{"formula": "Pt3ReSi4Y2", "sg": "P-4m2", "xc": "LDA", "energy of formation [eV per atom]": -1.0}
{"formula": "CsRb2Au3As2", "sg": "R-3m", "xc": "PBEsol", "energy of formation [eV per atom]": -0.5}
{"formula": "P2PbPd7", "sg": "I4/mmm", "xc": "r2SCAN+SOC", "remark": "doubtful: it includes the strain energy of another functional's geometry", "energy of formation [eV per atom]": -0.4}
{"formula": "Sc2Te5W", "sg": "P1", "xc": "r2SCAN+rVV10", "energy of formation [eV per atom]": -0.9}
{"formula": "Fe7Nb2Ta4", "sg": "R-3m", "xc": "r2SCAN", "energy of formation [eV per atom]": -0.1}
{"formula": "Nb2TaTc3", "sg": "P4/mmm", "xc": "r2SCAN", "energy of formation [eV per atom]": -0.5}
{"formula": "LiS7Se", "sg": "Cm", "xc": "rVV10", "energy of formation [eV per atom]": -0.3}
{"formula": "GaSn2", "sg": "C2/m", "xc": "HSE06", "remark": "doubtful: it includes the strain energy of another functional's geometry", "energy of formation [eV per atom]": 0.2}
{"formula": "Li2Sr3", "sg": "P42/mnm", "xc": "r2SCAN", "energy of formation [eV per atom]": 0.0}
{"formula": "Mo2O8SmTl", "sg": "Pbcn", "xc": "r2SCAN", "energy of formation [eV per atom]": -2.4}
{"formula": "O4SiSn", "sg": "P312", "case": "P312 ordering, 88% unlike pairs", "xc": "r2SCAN", "energy of formation [eV per atom]": -2.2}
{"formula": "S2TeY3", "sg": "P-3m1", "xc": "HSE06", "energy of formation [eV per atom]": -2.0}
{"formula": "CdPtBr5", "sg": "C2/c", "xc": "r2SCAN+rVV10", "energy of formation [eV per atom]": -0.6}
{"formula": "orthorhombic GeS", "sg": "Pnma", "measured": "formation enthalpy -69 kJ/mol (298 K)", "xc": "optB86b-vdW", "energy of formation [eV per atom]": -0.3}
{"formula": "AgCa2In5", "sg": "I4/mmm", "xc": "r2SCAN", "energy of formation [eV per atom]": -0.4}
{"formula": "Ba2BiO6Rh", "sg": "Fm-3m", "xc": "r2SCAN", "energy of formation [eV per atom]": -1.9}